compound & method & formation energy per O atom by the RPA [eV] \\
\hline
ilmenite-type cadmium titanate & derived from the RPA on formation and cohesion (on r²SCAN's orbitals) & -4.13 \\